## OsO2F3 [Pc, No. 7]
r²SCAN+rVV10 results
elastic constant C46: 3.4 GPa

## ScTa4Fe5 [P4/mmm, No. 123]
r2SCAN results
elastic constant C11: 314 GPa
elastic constant C12: 113 GPa
elastic constant C13: 109 GPa
elastic constant C33: 280 GPa
elastic constant C44: 63.3 GPa
elastic constant C66: 71.7 GPa

## V6PdPt [Pm-3, No. 200]
r2SCAN results
elastic constant C11: 387 GPa
elastic constant C12: 101 GPa
elastic constant C44: 80.5 GPa

## MoOF3 [Cm, No. 8]
r²SCAN+U+rVV10 and HSE06 results
elastic constant C11: 176 GPa
elastic constant C12: 10.1 GPa
elastic constant C13: 110 GPa
elastic constant C22: 47.6 GPa
elastic constant C23: 10.5 GPa
elastic constant C33: 179 GPa

## LiCo2O4 [C2/c, No. 15]
r²SCAN+U results
elastic constant C11: 236 GPa
elastic constant C12: 121 GPa
elastic constant C13: 123 GPa
elastic constant C22: 236 GPa
elastic constant C23: 123 GPa
elastic constant C33: 255 GPa

## BaMg11Al [C2/m, No. 12]
r2SCAN results
elastic constant C44: 38.2 GPa
elastic constant C55: 25.7 GPa
elastic constant C66: 22.7 GPa
elastic constant C15: -0.1 GPa
elastic constant C25: -2.9 GPa
elastic constant C35: 1.3 GPa

## NbSi [Cmcm, No. 63]
r2SCAN results
elastic constant C11: 289 GPa
elastic constant C12: 107 GPa
elastic constant C13: 152 GPa
elastic constant C22: 417 GPa
elastic constant C23: 133 GPa
elastic constant C33: 287 GPa

## Zn5Ga [Amm2, No. 38]
r2SCAN results
elastic constant C11: 57.8 GPa
elastic constant C12: 49.1 GPa
elastic constant C13: 58.3 GPa
elastic constant C22: 162 GPa
elastic constant C23: 66.7 GPa
elastic constant C33: 169 GPa

## La2NiGa [P2_1/m, No. 11]
r2SCAN results
elastic constant C44: 9.8 GPa
elastic constant C55: 18.6 GPa
elastic constant C66: 15.3 GPa
elastic constant C15: -3.1 GPa
elastic constant C25: -4.9 GPa
elastic constant C35: -3.2 GPa

## BaCaTe4 [P4/nbm]
r²SCAN+rVV10 results
elastic constant C11: 61.3 GPa
elastic constant C12: 40.0 GPa
elastic constant C13: 19.1 GPa
elastic constant C33: 59.4 GPa
elastic constant C44: 21.6 GPa
elastic constant C66: 42.2 GPa

## As2Se5 [Fdd2, No. 43]
r²SCAN+rVV10 results
elastic constant C11: 31.2 GPa
elastic constant C12: 4.0 GPa
elastic constant C13: 16.4 GPa
elastic constant C22: 12.9 GPa
elastic constant C23: 11.4 GPa
elastic constant C33: 16.8 GPa

## TeO2 [Ima2]
r2SCAN results
elastic constant C11: 176 GPa
elastic constant C12: 2.4 GPa
elastic constant C13: 15.4 GPa
elastic constant C22: 85.3 GPa
elastic constant C23: 6.4 GPa
elastic constant C33: 42.2 GPa

## LiB5O7(OH)2 [P2_1/c, No. 14]
r2SCAN results
elastic constant C44: 11.9 GPa
elastic constant C55: 38.8 GPa
elastic constant C66: 30.0 GPa
elastic constant C15: -17.6 GPa
elastic constant C25: 6.7 GPa
elastic constant C35: -44.2 GPa

## Ba6Co5O15 [P1, No. 1]
r²SCAN+U results
elastic constant C24: 7.4 GPa
elastic constant C25: 10.9 GPa
elastic constant C26: 5.8 GPa
elastic constant C34: 6.3 GPa
elastic constant C35: 8.2 GPa
elastic constant C36: 9.3 GPa

## In3SbO7 [Cmcm]
r2SCAN results
elastic constant C44: 60.9 GPa
elastic constant C55: 111 GPa
elastic constant C66: 48.0 GPa

## Ca2Pt3Si [R-3m, No. 166]
r2SCAN results
elastic constant C11: 240 GPa
elastic constant C12: 80.8 GPa
elastic constant C13: 86.2 GPa
elastic constant C33: 236 GPa
elastic constant C44: 33.8 GPa
elastic constant C14: 0.9 GPa

## Cu2MnSnSe3S [Cm, No. 8]
r2SCAN results
elastic constant C44: 30.6 GPa
elastic constant C55: 30.7 GPa
elastic constant C66: 12.5 GPa
elastic constant C15: -0.1 GPa
elastic constant C25: 0.1 GPa
elastic constant C35: 0.1 GPa

## NaEuP2O7 [P2_1/c, No. 14]
r2SCAN results
elastic constant C46: -5.2 GPa

## ZnF6 [P-1]
r²SCAN+rVV10 results
elastic constant C11: 109 GPa
elastic constant C12: 12.8 GPa
elastic constant C13: 21.5 GPa
elastic constant C22: 25.9 GPa
elastic constant C23: 9.1 GPa
elastic constant C33: 57.6 GPa

## CaAg4 [I4/m, No. 87]
r2SCAN results
elastic constant C11: 101 GPa
elastic constant C12: 58.3 GPa
elastic constant C13: 55.2 GPa
elastic constant C33: 62.5 GPa
elastic constant C44: 24.2 GPa
elastic constant C66: 27.2 GPa

## Zr2TiTe4 [C2/m, No. 12]
r²SCAN+rVV10 results
elastic constant C11: 117 GPa
elastic constant C12: 31.1 GPa
elastic constant C13: 34.7 GPa
elastic constant C22: 93.0 GPa
elastic constant C23: 42.0 GPa
elastic constant C33: 112 GPa

## Sc3HfIr4 [I4/mmm, No. 139]
r2SCAN results
remark: elastically unstable
elastic constant C11: 307 GPa
elastic constant C12: 127 GPa
elastic constant C13: 132 GPa
elastic constant C33: 294 GPa
elastic constant C44: 82.5 GPa
elastic constant C66: -60.1 GPa

## CaCu3Ga2Ru2O12 [C2/m, No. 12]
r2SCAN results
elastic constant C44: 105 GPa
elastic constant C55: 105 GPa
elastic constant C66: 97.9 GPa
elastic constant C15: -0.3 GPa
elastic constant C25: -0.6 GPa
elastic constant C35: -4.0 GPa

## Pd17In4Se4 [I4/m, No. 87]
r2SCAN results
elastic constant C11: 124 GPa
elastic constant C12: 92.1 GPa
elastic constant C13: 93.1 GPa
elastic constant C33: 155 GPa
elastic constant C44: 56.7 GPa
elastic constant C66: 43.1 GPa